DFT results

Y₃Au₂Al₇ (space group No. 166) by DFT (r2SCAN) -> cell volume V (hexagonal axes) 692.2 Å³, number of formula units Z 3, volume per atom 19.23 Å³